At the r2SCAN+rVV10 level, monoclinic Cs1 O1 Pa1 Se2 [P21/m] shows a zz component of the O electric-field-gradient tensor in its principal axis system of -2.29 ×10²¹ V/m², an asymmetry parameter of the electric field gradient at O of 0.12, an O quadrupolar coupling magnitude of 1.42 MHz and a highest pure quadrupole resonance frequency of oxygen of 0.424 MHz.
According to BEEF-vdW, monoclinic Hf1 S8 Sn1 Ta2 [P2/m] has an electronic density of states near the Fermi level (within about 0.4 eV) of 0.410 states/eV per atom.
According to DFT-PBEsol, tetragonal Au5 Hg2 Mg1 [I4/mmm] has a formation energy from the elements of -0.18 eV per atom.
According to DFT (r2SCAN), SrZnB2O5 [C2] has an Eg (r2SCAN, no SOC) of 4.26 eV.
At the DFT (r2SCAN) level, hexagonal Ag1 Si1 Y1 [P-62m] shows an ε1 at 633 nm of 8.4 and an Im(ε) at 633 nm of 17.
According to a dielectric-dependent hybrid with spin–orbit coupling, CaSnO3/SrHf0.5Ti0.5O3 on SrHf0.5Ti0.5O3(001) has a valence band offset Ev(CaSnO3) − Ev(SrHf0.5Ti0.5O3) of -0.526 eV, a calculated energy gap of CaSnO3 of 4.792 eV and a calculated energy gap of SrHf0.5Ti0.5O3 of 4.728 eV.
At the PET-OMat-S (machine-learned potential) level, GaAl6Sb7 [R3m] shows a lowest zone-center optical phonon frequency (negative if imaginary) of 27.78 1/cm, an isotropic average of the lattice thermal conductivity tensor at 300 K of 26.18 W/m·K, an in-plane (⊥ c) lattice thermal conductivity at 300 K of 27.76 W/m·K, a κL along the c axis at 300 K of 23.02 W/m·K and an average lattice thermal conductivity of the isotopically pure crystal at 300 K of 26.62 W/m·K.
At the DFT (r2SCAN) level, the interface between TaZr and amorphous SiO2 (remark: a learned potential made the glass) shows an effective gate work function φm,eff of 3.662 eV, a vacuum work function of the separated metal slab of 3.393 eV and an unrelaxed W_sep of 2.770 J/m².
At the DFT (r2SCAN) level, the (010) surface of Cu2CdGeTe2S2 [Pmn21] shows a surface formation energy of 0.16 J/m².
According to DFT (r2SCAN), rhombohedral Bi1 Na4 Np3 S8 [R-3m] has an electron eff. mass (ab plane) of 0.77 mₑ and a me* along c of 1.0 mₑ.
According to DD-RSH-CAM, antisite Zr on the Hf sublattice in ordered Hf0.5Zr0.5O2 [P-1] has an acceptor ionization energy (0/-1) of 6.12 eV, a (0/-1) acceptor level below the conduction band of 0.39 eV, a (-1/-2) double acceptor level above the valence band of 6.27 eV and a (-1/-2) double acceptor level below the conduction band of 0.24 eV.
According to DFT (r2SCAN), tetragonal As4 La2 Pd3 Zn1 [P-4m2] has a L* value of 74, a CIELAB a* of -2, a b* value of -1 and a C* (CIELAB color) of 2.
According to MACE-MPA-0 (machine-learned potential), MgYZn4 [P6/mmm] has a K0 of 59 GPa.
At the DFT (r2SCAN) level, hexagonal Dy3 Ga1 Ni1 S7 [P63] shows a Ga quadrupolar coupling magnitude of 1.23 MHz and a highest pure quadrupole resonance frequency of gallium of 0.613 MHz.
According to DFT (r2SCAN), tetragonal Co1 Ni2 Ti3 [P4/mmm] has an unscreened Drude plasma frequency ħω_p of 4.55 eV, a minimum principal-axis bare plasma energy ħω_p,min of 3.63 eV, an energy of the lowest plasmon mode of 15.60 eV, a solar energy absorption of an opaque layer of 45 %, a visible light transmittance of a 10 nm film of 29 % and a hyperbolic window width of 0.00 eV.
At the hybrid DFT (HSE06) level, Sr4Bi2O [I4mm] shows a calculated Eg^dir of 1.60 eV and a calculated band gap with SOC of 0.89 eV.
According to DFT (r2SCAN), hexagonal In3 Ir1 Mg3 Pt2 [P-62m] has a ρλ along the worst axis of 18.4 ×10⁻¹⁶ Ω m².
According to DFT (r2SCAN), Sc3Ni7B2 [R-3m] has a cell volume per atom of 11.9 Å3/atom.
According to r2SCAN, against HSE06's band edges, a Ca-for-Y substitution in monoclinic La1 O4 Y1 [Cm] has an acceptor energy level EA measured from the top of the valence band of 1.31 eV and a depth of the defect's deepest level from the nearer band edge of 1.31 eV.
At the DD-RSH-CAM level, S on O's site in Y6SeO12 [R-3] (site 18f at 0.04 0.18 0.89) shows a (+3/+2) triple donor level above the valence band of 1.17 eV, a (+3/+2) triple donor level below the conduction band of 4.25 eV, a (+2/0) transition level above the valence band of 2.52 eV and a (+2/0) transition level below the conduction band of 2.90 eV.
According to DFT (r2SCAN), MgCo2Ga [P4/mmm] has a Co 3d PDOS at EF (states/eV/Co atom) of 0.64, a Ga 4s PDOS at EF (states/eV/Ga atom) of 0.010 and a Ga 4p PDOS at EF (states/eV/Ga atom) of 0.17.
At the vdW-DF2 level, hexagonal C1 Cr2 Ga1 [P63/mmc] shows a Cr spin moment of 0.91 μ_B.
At the DFT (r2SCAN) level, tetragonal Ag1 Au3 Ga4 Y2 [P-4m2] shows an average Bader charge of Y of 1.79 e, an average Bader charge of Ag of -0.44 e, an average Bader charge of Au of -1.36 e and an average Bader charge of Ga of 0.23 e.
At the r2SCAN+rVV10 level, YRh2(110) grown on V(110) shows a work per unit area to separate the interface into two free surfaces of 4.70 J/m², a minimum interfacial distance of 2.32 Å and a contact potential of -0.80 eV.